First-principles data

formula	symmetry	functional	result
Zn7Al2	P-31m	DFT (r2SCAN)	mean Bader basin volume V_Bader of Zn 15.2 Å³; mean Bader basin volume V_Bader of Al 13.2 Å³
Zr8Co2C	C2/m	DFT (r2SCAN)	mean Bader basin volume V_Bader of Zr 19.0 Å³; mean Bader basin volume V_Bader of Co 21.7 Å³; mean Bader basin volume V_Bader of C 14.9 Å³
PdCu14Al	Amm2	DFT (r2SCAN)	mean Bader basin volume V_Bader of Pd 16.9 Å³; mean Bader basin volume V_Bader of Cu 11.8 Å³; mean Bader basin volume V_Bader of Al 6.8 Å³
HfSb	Cmcm	DFT (r2SCAN)	mean Bader basin volume V_Bader of Hf 17.0 Å³; mean Bader basin volume V_Bader of Sb 28.9 Å³
HgSe	Pnma	r2SCAN+rVV10	mean Bader basin volume V_Bader of Hg 25.9 Å³; mean Bader basin volume V_Bader of Se 28.8 Å³
Tl3NiMn2Cl9	P-3m1	r2SCAN+U	mean Bader basin volume V_Bader of Tl 30.5 Å³; mean Bader basin volume V_Bader of Ni 10.2 Å³; mean Bader basin volume V_Bader of Mn 10.9 Å³; mean Bader basin volume V_Bader of Cl 27.0 Å³
ScPd4Ga	C2/m	DFT (r2SCAN)	mean Bader basin volume V_Bader of Sc 9.8 Å³; mean Bader basin volume V_Bader of Pd 17.6 Å³; mean Bader basin volume V_Bader of Ga 12.7 Å³
Cs2UF6	P-3m1	r2SCAN+U	mean Bader basin volume V_Bader of Cs 34.8 Å³; mean Bader basin volume V_Bader of U 17.2 Å³; mean Bader basin volume V_Bader of F 17.1 Å³